{"formula": "Cu3DyS3", "sg": "R-3, No. 148", "xc": "DFT (r2SCAN)", "unit cell volume (hexagonal axes) [Å³]": 730.8, "number of atoms in the cell": 42}